Computed values

Task: estimate the optB88-vdW result for TaNb₅N₆ (Amm2, orthorhombic) (remark: doubtful: it includes the strain energy of another functional's geometry).
Answer: formation enthalpy -1.44 eV atom⁻¹

Task: estimate the r2SCAN+rVV10 result for Al(OH)₂Br·2H₂O (C2/c, monoclinic).
Answer: formation enthalpy -1.49 eV atom⁻¹

Task: estimate the r2SCAN+rVV10 result for Ba₄OS₃ (Pmm2, orthorhombic).
Answer: formation enthalpy -2.46 eV atom⁻¹

Q: What does rev-vdW-DF2 give for alpha-KLuW₂O₈?
A: The formation enthalpy is -2.69 eV atom⁻¹.

Q: What does PBEsol give for YScAu₄ (C2/m, monoclinic)?
A: The formation enthalpy is -0.85 eV atom⁻¹.

Task: estimate the r2SCAN result for Ca₂Co₂RhIr₂B₄ (Fmmm, orthorhombic).
Answer: formation enthalpy -0.53 eV atom⁻¹

Task: estimate the revPBE+D3 result for CaB4O7 (P21/c).
Answer: formation enthalpy -2.54 eV atom⁻¹
Measurements on it find a formation enthalpy of -3340.9 kJ/mol, or -2.8855 eV/atom (298 K).

Q: What does r2SCAN+rVV10 give for CaI2 (P-3m1)?
A: The formation enthalpy is -1.85 eV atom⁻¹.
As measured, it has a formation enthalpy of -533 kJ/mol (298 K).

Task: estimate the r2SCAN result for YAsO₃ (P2₁/c, monoclinic).
Answer: formation enthalpy -2.57 eV atom⁻¹

Task: estimate the LDA result for K₂CaMgF₆ (Fm-3m, cubic).
Answer: formation enthalpy -3.55 eV atom⁻¹

Q: What does r2SCAN give for Sc₂RuBi (P4/mmm, tetragonal)?
A: The formation enthalpy is -0.60 eV atom⁻¹.

Task: estimate the r2SCAN+rVV10 result for C₅H₆N₂ (P2₁2₁2₁, orthorhombic).
Answer: formation enthalpy -0.07 eV atom⁻¹